| Formula | Space group | Theory | Remark | Result |
|---|---|---|---|---|
| monoclinic Cu2Ge3O8 | C2/m | r2SCAN | - | magnetic moment 0.00 μB/formula unit |
| tetragonal Pu3O4Te | P4/mmm | r2SCAN | - | total spin moment 14.0 μB/formula unit |
| FeCo2MnNi4 | P-4m2 | r2SCAN+rVV10 | another spin order may be lower | total magnetic moment per formula unit 12.31 μB |
| Co3IrN | Pm-3m | r2SCAN | - | total magnetic moment 6.43 μB/formula unit |
| Zr4TiN5 | I4/m | r2SCAN | - | net moment per formula unit 0.00 μB |
| AgInS2 | P-4m2 | HSE06 | - | net magnetic moment per formula unit 0.00 μB |
| LiPdPb | P63/mmc | r2SCAN | - | magnetic moment 0.00 μB/formula unit |
| rhombohedral intermetallic Rb3Ag3Bi2 | R-3m | r2SCAN | - | net moment per formula unit 0.00 μB |